DFT results

## Ni₂NbAl (Fm3̄m)
vdW-DF2 results
unit cell volume (Z = 4): 227.7 Å³
volume per atom: 14.23 Å³

## MgZnIn4O8 (R3m)
r2SCAN results
unit cell volume (hexagonal axes, 42 atoms): 529.5 Å³

## SrLa₂O₄ (I4̄2d)
r2SCAN results
unit cell volume (28 atoms): 429.8 Å³

## RbTlMg2F6 (Fm-3m)
r2SCAN results
unit cell volume: 539.6 Å³
number of formula units Z: 4
volume per atom: 13.49 Å³

## tetrachlorosilane (I4̄3m)
SevenNet-l3i5+D3(BJ) (machine-learned potential) results
unit cell volume: 333.6 Å³
number of atoms in the cell: 10
volume per atom: 33.36 Å³

## CoAlSi (P2₁/m)
LDA results
unit cell volume (6 atoms): 77.90 Å³

## YBiV₂O₈ (I4̄m2)
MS1 results
unit cell volume: 337.2 Å³
number of formula units Z: 2

## PtSn₄ (Ccce)
r2SCAN results
unit cell volume (Z = 4): 479.0 Å³

## calcium disilicide (Fm3̄m)
SevenNet-0 (machine-learned potential) results
unit cell volume (Z = 4): 289.8 Å³

## Mn2CrO4 (C2/c)
r2SCAN+U results
unit cell volume: 307.4 Å³
number of atoms in the cell: 28

## AuInSb (P3m1)
SevenNet-l3i5 (machine-learned potential) results
unit cell volume (Z = 1): 79.06 Å³

## Ni₂Hf₃S₆ (P31m)
r2SCAN results
unit cell volume (11 atoms): 198.9 Å³

## CeSnBi2 (C2/m)
PBEsol results
unit cell volume (Z = 2): 219.7 Å³

## SiPBr (C2)
LDA results
remark: doubtful: it relaxed to a cell whose proportions differ from the given one's by over 8%
unit cell volume (Z = 4): 290.0 Å³

## caesium dichloroiodide (P6₃/mmc)
r2SCAN results
unit cell volume: 427.7 Å³
number of formula units Z: 2
volume per atom: 53.47 Å³

## LaGdCr₂O₆ (P4/mmm)
PBE+U results
unit cell volume: 117.8 Å³
number of atoms in the cell: 10
volume per atom: 11.78 Å³

## Sn₂Hg₃Se₂Te₃ (C2/m)
PBEsol results
unit cell volume (20 atoms): 533.3 Å³

## Ti₅Ta₂Si₂N₁₀ (P3̄m1)
r2SCAN results
unit cell volume (19 atoms): 191.0 Å³

## Sc₅PtAg₄ (P4/mmm)
r2SCAN results
unit cell volume (Z = 1): 194.5 Å³

## Sn₄Si₉C (Cm)
PBEsol results
unit cell volume (28 atoms): 597.8 Å³

## cobalt metavanadate (C2/c)
r2SCAN+U results
unit cell volume: 752.8 Å³
number of atoms in the cell: 36
volume per atom: 20.91 Å³

## Al₂PSb (P3m1)
PBEsol results
unit cell volume (4 atoms): 98.34 Å³

## FeAl2Si (P63/mmc)
r2SCAN-L results
unit cell volume: 104.8 Å³
number of formula units Z: 2
volume per atom: 13.09 Å³

## Al₄NP₂Sb (P1)
PBEsol results
unit cell volume: 320.4 Å³
number of atoms in the cell: 16
volume per atom: 20.03 Å³

## Ba₃In₂O₅Te (P4/mmm)
r2SCAN results
unit cell volume (11 atoms): 218.0 Å³

## Fe₃Ni₅ (R3̄m)
r2SCAN results
unit cell volume (hexagonal axes): 264.6 Å³
number of formula units Z: 3

## kesterite Cu2ZnGeS4 (I-4)
PBEsol results
unit cell volume: 291.2 Å³
number of formula units Z: 2
volume per atom: 18.20 Å³

## L10 AuCu (P4/mmm)
PBE results
unit cell volume (2 atoms): 29.87 Å³

## BaLaScO₄ (Cmcm)
r2SCAN results
unit cell volume: 437.4 Å³
number of formula units Z: 4
volume per atom: 15.62 Å³

## TaFeAl10 (P312)
LDA results
unit cell volume: 174.8 Å³
number of formula units Z: 1
volume per atom: 14.57 Å³

## C15 LaRu₂
r2SCAN0 results
unit cell volume (24 atoms): 463.0 Å³

## Pd₃Po₂ (R32)
r2SCAN results
unit cell volume (hexagonal axes): 345.8 Å³
number of atoms in the cell: 15